Computed values

Zr4Bi2Sb [I-42d, tetragonal] / r2SCAN / states at the Fermi level per eV per atom of its element (Zr 4d): 0.92 / states at the Fermi level per eV per atom of its element (Bi 6s): 0.014 / states at the Fermi level per eV per atom of its element (Bi 6p): 0.13 / states at the Fermi level per eV per atom of its element (Sb 5s): 0.014 / states at the Fermi level per eV per atom of its element (Sb 5p): 0.11
CrRh5Cu2 [I4/mmm, tetragonal] / r2SCAN / states at the Fermi level per eV per atom of its element (Cr 3d): 0.85 / states at the Fermi level per eV per atom of its element (Rh 4d): 0.92 / states at the Fermi level per eV per atom of its element (Cu 3d): 0.31
Ti4Mo2C3P3 [C2/c, monoclinic] / r2SCAN / states at the Fermi level per eV per atom of its element (Ti 3d): 0.54 / states at the Fermi level per eV per atom of its element (Mo 4d): 0.62 / states at the Fermi level per eV per atom of its element (C 2p): 0.066 / states at the Fermi level per eV per atom of its element (P 3p): 0.085
LaZr2Si4 [Immm, orthorhombic] / r2SCAN / states at the Fermi level per eV per atom of its element (La 5d): 0.38 / states at the Fermi level per eV per atom of its element (La 4f): 0.11 / states at the Fermi level per eV per atom of its element (Zr 4d): 0.66 / states at the Fermi level per eV per atom of its element (Si 3p): 0.15
Y5PdAu4 [P4/mmm, tetragonal] / r2SCAN / states at the Fermi level per eV per atom of its element (Y 4d): 0.66 / states at the Fermi level per eV per atom of its element (Pd 4d): 0.19 / states at the Fermi level per eV per atom of its element (Au 5d): 0.082
SrCu2P4 [I4/mmm, tetragonal] / r2SCAN / states at the Fermi level per eV per atom of its element (Sr 4d): 0.15 / states at the Fermi level per eV per atom of its element (Cu 3d): 0.097 / states at the Fermi level per eV per atom of its element (P 3p): 0.21
LaCu4Ga [Cmmm] / r2SCAN / states at the Fermi level per eV per atom of its element (La 5d): 1.07 / states at the Fermi level per eV per atom of its element (La 4f): 0.082 / states at the Fermi level per eV per atom of its element (Cu 3d): 0.13 / states at the Fermi level per eV per atom of its element (Ga 4s): 0.049 / states at the Fermi level per eV per atom of its element (Ga 4p): 0.58
AuHf4N2S [P-6m2, hexagonal] / r2SCAN / states at the Fermi level per eV per atom of its element (Au 5d): 0.11 / states at the Fermi level per eV per atom of its element (Hf 5d): 0.49 / states at the Fermi level per eV per atom of its element (N 2p): 0.063 / states at the Fermi level per eV per atom of its element (S 3p): 0.060
Ru5InSi4 [P4/mmm, tetragonal] / r2SCAN / states at the Fermi level per eV per atom of its element (Ru 4d): 0.24 / states at the Fermi level per eV per atom of its element (In 5s): 0.018 / states at the Fermi level per eV per atom of its element (In 5p): 0.16 / states at the Fermi level per eV per atom of its element (Si 3p): 0.074
TaV2Rh [P42/mmc, tetragonal] / r2SCAN / states at the Fermi level per eV per atom of its element (Ta 5d): 0.38 / states at the Fermi level per eV per atom of its element (V 3d): 0.70 / states at the Fermi level per eV per atom of its element (Rh 4d): 0.28
Ca3Bi2O [Cmcm, orthorhombic] / r²SCAN+rVV10 / states at the Fermi level per eV per atom of its element (Ca 3d): 0.046 / states at the Fermi level per eV per atom of its element (Bi 6s): 0.015 / states at the Fermi level per eV per atom of its element (Bi 6p): 0.28 / states at the Fermi level per eV per atom of its element (O 2p): 0.003
Pt9InGa2 [P4/mmm, tetragonal] / r2SCAN / states at the Fermi level per eV per atom of its element (Pt 5d): 0.78 / states at the Fermi level per eV per atom of its element (In 5s): 0.22 / states at the Fermi level per eV per atom of its element (In 5p): 0.12 / states at the Fermi level per eV per atom of its element (Ga 4s): 0.12 / states at the Fermi level per eV per atom of its element (Ga 4p): 0.14